First-principles data

BiY4PTe2 in P2/m; r2SCAN+rVV10; elastic constant (C44): 59.0 GPa; elastic constant (C55): 54.2 GPa; elastic constant (C66): 43.8 GPa; elastic constant (C15): -18.5 GPa; elastic constant (C25): 19.8 GPa; elastic constant (C35): -1.4 GPa
CrZrB in P4/nmm; DFT-r2SCAN; electrons outside the atoms per formula unit: 0.04
Mo3TlTe3 in P6_3/m; r2SCAN+rVV10; states at Fermi level with spin-orbit coupling: 0.06 per eV per atom
Ti2Zr in P6/mmm; DFT-r2SCAN; spin polarisation of the current, negative for the minority spin: 0.00 %; lowest plasma frequency of any direction: 2.63 eV; highest plasma frequency of any direction: 2.69 eV; resistivity times mean free path: 19.6 10⁻¹⁶ Ω m²; resistivity times mean free path, along the best axis: 19.1 10⁻¹⁶ Ω m²; resistivity times mean free path, along the worst axis: 19.8 10⁻¹⁶ Ω m²
Zn3IrNi12 in P4/mmm; DFT-r2SCAN; plasma frequency: 3.97 eV; rms Fermi velocity: 2.94 ×10⁵ m/s; resistivity times mean free path: 11.3 ×10⁻¹⁶ Ω m²; lowest plasma frequency: 3.27 eV; highest plasma frequency: 4.27 eV; resistivity times mean free path along best axis: 9.44 ×10⁻¹⁶ Ω m²
La2Mg3Cu2Al in Cm; DFT-r2SCAN; colour CIELAB (L*): 85; colour CIELAB (a*): -2; colour CIELAB (b*): 0.00; colour CIELAB (C*): 2
Sc3Pd2Cu in P-3m1; r2SCAN+rVV10; calculated band gap: 0.00 eV
Ti4BN3 in R-3m; GFN1-xTB (tight binding); lowest optical phonon at the zone centre (negative if imaginary): 111.0 cm⁻¹